First-principles data

Pd14GaGe (Amm2); r2SCAN; atomic volume: 15 A^3/atom
ScCuAu4 (P4/mmm); r2SCAN; ε′(633 nm): -2.5; ε2 at 633 nm: 11
LaMn2Ge2 (I4/mmm); r2SCAN; atomic volume: 20 A^3/atom
ZrTaMo2S8 (Pmm2); GFN1-xTB (tight binding) (remark: doubtful: it relaxed to a cell whose proportions differ from the given one's by over 8%); atomic volume: 18 A^3/atom
Cs2S2O6 (P63mc); r2SCAN; static dielectric constant κ: 5
YGa (Cmcm); r2SCAN; shear elastic modulus: 49.4 GPa; Young modulus: 121 GPa; ν: 0.22; density ρ: 5.51 g/cc; bulk modulus: 72.2 GPa; universal anisotropy index A^U: 0.34
AuZn5 (Cm); r2SCAN; mean Au Bader volume: 19.8 Å^3; mean Zn Bader volume: 13.7 Å^3
AlAs0.3125P0.6875/Al0.5Ga0.5P0.4375Sb0.5625 on GaAs(001); HSE06+SOC; conduction band offset (second layer relative to the first layer): 0.435 eV; valence band offset (first layer relative to the second layer): -1.178 eV; computed bandgap of the first layer: 1.880 eV; computed bandgap of the second layer: 1.137 eV
Ga2S3 (Cmc21); r2SCAN+rVV10 shifted to the HSE06 gap; computed absorption threshold measured from the band-gap energy: 0.12 eV; direct optical absorption onset E_onset at 10 μm⁻¹: 3.66 eV; direct absorption coefficient at 589 nm: 0.00 per μm; ideal solar conversion efficiency of a 0.5 micron thick PV cell without phonon-assisted absorption: 7.1 %
stannite Cu2ZnGeTe4, (110) plane strained biaxially by +0.5%; N12; atomic volume: 27 A^3/atom
KTlGa2I4 (P2/m); r2SCAN+rVV10 shifted to the HSE06 gap; static refractive index n(0): 2.37; high-frequency dielectric constant: 5.60; refractive index at a wavelength of 589 nm: 2.58; long-wavelength birefringence: 0.015; birefringence at a wavelength of 589 nm: 0.020; direct optical absorption onset E_onset at 1 μm⁻¹: 2.59 eV
Ca2Au5Zn4 (Immm); r2SCAN; atomic volume: 20 A^3/atom
CaPm3Mn4O12 (Pm); HSE06 (remark: 4f moments left out); max. abs. magnetic moment per Mn atom (within atomic spheres): 3.31 Bohr magnetons
PbPtO2 (Imma); r2SCAN shifted to the HSE06 gap; computed absorption threshold measured from the band-gap energy: 0.05 eV; direct optical absorption onset E_onset at 10 μm⁻¹: 2.63 eV; direct absorption coefficient at 589 nm: 3.4 per μm; ideal solar conversion efficiency of a 0.5 micron thick PV cell without phonon-assisted absorption: 23.3 %
Mg14GaBi (P-6m2); r2SCAN; density of states at the Fermi energy: 0.35 per eV per atom
Ta3NbN5 (Cm); PBEsol+DMFT; largest long-lived d-shell local moment in the paramagnetic state: 0.038 Bohr magnetons; largest instantaneous d-shell moment m_inst: 1.562 Bohr magnetons; effective mass enhancement: 1.024
CaTiN2 (I41/amd); HSE06; ΔEf: -1.3 eV atom⁻¹
Ca4Cu2Au5 (P2/m); r2SCAN; partial DOS of Ca 3d states at EF per eV and Ca atom: 0.28; partial DOS of Cu 3d states at EF per eV and Cu atom: 0.069; partial DOS of Au 5d states at EF per eV and Au atom: 0.041
RuPt (P4/mmm), [100], [001] shear strain component = +3.6%; PBEsol; average DOS within approximately ±0.2 eV of the Fermi level: 1.350 states/eV per atom; mean Fermi velocity ⟨vF⟩: 4.780 10⁵ m/s; ΔE vs. the undeformed cell: 13.21 meV per atom; shear stress τ: 8.138 GPa
K2Ta4O11 (R-3c); r2SCAN; average phonon frequency of the K atoms: 162 cm^-1; average phonon frequency of the Ta atoms: 176 cm^-1; average phonon frequency of the O atoms: 459 cm^-1
Ti(TeO3)2 (P21/c); r2SCAN; effective longitudinal optical phonon frequency: 59 meV
MgInMoO4 (Imma); r2SCAN+U and HSE06; high-frequency dielectric constant: 4.08; ionic contribution to the dielectric constant: 4.98; optical index n: 2.02; birefringence: 0.210; sub-gap reflectivity R: 0.114; electronic polarizability: 10.6 Å³ per formula unit
CoTcO3(0001) surface (R-3); r2SCAN; E_surf: 0.8 J/m²
Mg14ZnSn (Amm2); r2SCAN; resistivity–mean free path product along the worst axis: 14.7 ×10⁻¹⁶ Ω m²